First-principles data

Crystal	Symmetry	Theory	Remark	Result
Hf2KCl6	#162	PBEsol	-	unit cell volume (9 atoms) 240.8 Å³; volume per atom 26.76 Å³
YScAu2Ge2	P3m1	PET-OMat-S (machine-learned potential)	-	cell volume 120.7 Å³; number of formula units Z 1
Ta2CaBa3O9	#194	r2SCAN	-	unit cell volume (30 atoms) 469.2 Å³
LaHfBO5	C2	PBE	-	unit-cell volume 423.0 Å³; number of atoms in the cell 32; volume per atom 13.22 Å³
CrSc5	#65	HSE06	not the ground state; doubtful	unit-cell volume (12 atoms) 282.5 Å³; volume per atom 23.54 Å³
AgYBaTe3	#63	r2SCAN+SOC	-	unit cell volume 787.1 Å³; number of formula units Z 4; volume per atom 32.79 Å³
AcYO2Se	#99	r2SCAN	-	cell volume 113.3 Å³; number of atoms in the cell 5
PbCaF6	#148	PBEsol	-	unit cell volume (hexagonal axes) 301.5 Å³; number of atoms in the cell 24
Ni2PtTi2	#127	PET-OMat-S (machine-learned potential)	-	unit cell volume (10 atoms) 136.6 Å³; volume per atom 13.66 Å³
Cu5PdY6	#65	PBEsol	-	unit cell volume (Z = 2) 485.4 Å³
CdKSb	#129	RPBE	-	volume of the unit cell (6 atoms) 208.7 Å³; volume per atom 34.79 Å³
Cu2LaB2C	#139	WC	-	unit cell volume (Z = 2) 146.2 Å³; volume per atom 12.18 Å³